Calculated properties

We ran r²SCAN on SnNbF6 in C2/m and found that its calculated least direct gap is 0.72 eV and its calculated band gap with spin-orbit coupling is 0.61 eV.
We ran r²SCAN+rVV10 shifted to the HSE06 gap on PuLiNa$_2$I$_6$ in R3 and found that its refractive index at 589 nm (across c) is 1.93 and its refractive index at 589 nm (along c) is 1.95.
We ran r²SCAN on La2NiPt in Amm2 and found that its interband ε2 (0.5 eV) is 38, its interband ε2 (0.75 eV) is 22, its interband ε2 (1 eV) is 14, its interband ε2 (1.25 eV) is 16, its interband ε2 (1.5 eV) is 22 and its interband ε2 (2 eV) is 18.
We ran r²SCAN on IrIn$_2$BiO$_8$ in Cmmm (600 K) and found that its lattice thermal conductivity is 6.9 W/(m K), its isotopically pure lattice thermal conductivity is 6.9 W/(m K), its lattice thermal conductivity in 100 nm grains is 5.0 W/(m K), its lattice thermal diffusivity is 2.3 mm²/s, its isochoric heat capacity is 3.04 MJ/(m³ K) and its heat capacity weighted anharmonic linewidth percent of frequency is 3.2.
We ran r²SCAN+rVV10 on CaHfBi2 in R-3m and found that its mean interband ε2 from 800 to 2500 nm is 17.
When RuOF$_2$ in Immm is calculated with r²SCAN+rVV10, the electron mass (along b) is 0.16 m_e and the electron mass (along a) is 14 m_e.
When the (001) surface of MnPd4I in I4/mmm is calculated with r²SCAN, the surface energy is 0.08 J/m2.
We ran r²SCAN on Zn$_6$Mn in Fm$\bar{3}$m and found that its Curie Weiss temperature is -907 K.
We ran r²SCAN + SOC on p-type carriers in Sc$_2$Te$_3$ in R$\bar{3}$ (remark: The undoped crystal's own electrons and holes change the coefficient by 10 μV/K or more up to 10¹⁸ per cm³ at 300 K, up to 10¹⁹ at 600 K and up to 10²⁰ at 900 K, and the second set's often at heavier doping and lower temperature too. Those values hang on the gap, and on giving electrons and holes the same relaxation time. r2SCAN usually makes a gap too narrow. HSE06 gives these bands a gap of 0.56 eV) and found that its Seebeck coefficient at 600 K (doping 1e+18 per cm³) is 124 μV/K, its Seebeck coefficient at 600 K (doping 1e+19 per cm³) is 159 μV/K and its Seebeck coefficient at 600 K (doping 1e+20 per cm³) is 100 μV/K.
When ordered Rb$_{0.5}$K$_{0.5}$CaSb in P4mm is calculated with r²SCAN+rVV10, the volume is 39.4 Å³/atom.
We ran PBEsol+DMFT on a Fe substitutional on vanadium (Fe$_{V}$) (site 1 of 3) in Ga$_2$V$_3$TaC$_2$ in P3m1 (8.33% Fe substitution) and found that its largest lasting moment of a d shell in the paramagnet is 0.846 μB and its largest instantaneous moment of a d shell is 1.974 μB.
When ordered Sn$_{0.25}$Ge$_{0.75}$ in Cm is calculated with r²SCAN, the density of states within about 0.4 eV of the Fermi level is 0.036 states/eV per atom and the highest zone-centre vibration of the computed cell is 277.1 cm⁻¹.
When Se vacancy in Se2S in C2 is calculated with r²SCAN+rVV10 with HSE06 band edges (remark: From another starting structure this defect rearranged the whole cell, so a lower form exists, its energies are upper limits, and its levels may be wrong), the transition level above valence band (+1/0) is 0.25 eV, the transition level below conduction band (+1/0) is 1.80 eV, the transition level above valence band (0/-1) is 0.78 eV, the transition level below conduction band (0/-1) is 1.27 eV, the transition level above valence band (-1/-2) is 1.39 eV and the transition level below conduction band (-1/-2) is 0.66 eV.
We ran r²SCAN on MgZn4Ge in F-43m and found that its field gradient Vzz (Mg) is 0.00 ×10²¹ V/m², its field gradient Vzz (Zn) is -2.59 ×10²¹ V/m², its field gradient's asymmetry (Zn) is 0.00, its quadrupole coupling size (Zn) is 7.64 MHz, its highest NQR line (Zn) is 2.29 MHz and its field gradient Vzz (Ge) is 0.00 ×10²¹ V/m².
We ran r²SCAN+U on the (011) surface of NiGa2O4 in Imma (ending in half a plane of Ni2Ga over O, from the bulk band edges) and found that its surface ionization energy is 5.08 eV.
When A15 V$_3$Ge in Pm$\bar{3}$n is calculated with r²SCAN, the magnetic moment is 0.13 μB/atom.
We ran r²SCAN+rVV10 on CaMg$_5$(CO$_3$)(PO$_4$)$_3$(OH) in P$\bar{1}$ and found that its calculated least direct gap is 5.96 eV.
We ran r²SCAN on In$_4$PdCa in Pmma and found that its formation energy is -0.48 eV/atom.
When an Ir substitutional on Os (Ir$_{Os}$) in OsHCl$_6$ in C2/m (substitution level 1/4) is calculated with r²SCAN+rVV10, the net spin moment of the cell is 1 μB and the largest spin moment on one atom is 1.657 μB.
We ran r²SCAN+rVV10 on YLaS$_3$ in P2$_1$/m and found that its elastic constant (C44) is 42.1 GPa, its elastic constant (C55) is 30.1 GPa, its elastic constant (C66) is 31.5 GPa, its elastic constant (C15) is 2.0 GPa, its elastic constant (C25) is 4.5 GPa and its elastic constant (C35) is 2.4 GPa.
When melilite-type MgBa$_2$Ge$_2$O$_7$ is calculated with r²SCAN, the field gradient Vzz (Ba) is -8.90 ×10²¹ V/m², the field gradient's asymmetry (Ba) is 0.54, the quadrupole coupling size (Ba) is 50.8 MHz, the highest NQR line (Ba) is 26.6 MHz, the field gradient Vzz (Mg) is 1.59 ×10²¹ V/m² and the field gradient's asymmetry (Mg) is 0.00.
When AgCaO$_2$ in Cmmm is calculated with r²SCAN, the interband ε2 (0.5 eV) is 27, the interband ε2 (0.75 eV) is 27, the interband ε2 (1 eV) is 15, the interband ε2 (1.25 eV) is 8.3, the interband ε2 (1.5 eV) is 8.7 and the interband ε2 (2 eV) is 3.6.
When Ba4CaF10 in I4/m is calculated with r²SCAN, the bulk over shear modulus is 2.46, the longitudinal sound speed is 4.62 km/s, the transverse sound speed is 2.37 km/s, the mean sound speed is 2.66 km/s, the Debye temperature is 299 K and the minimum lattice thermal conductivity is 0.75 W/(m K).
When ZnAu$_4$Cu$_5$ in C2/m is calculated with r²SCAN, the absorption of a small sphere in water (400 to 700 nm) is 29 μm²/μm³ and the absorption of a small sphere in water (700 to 1350 nm) is 1.2 μm²/μm³.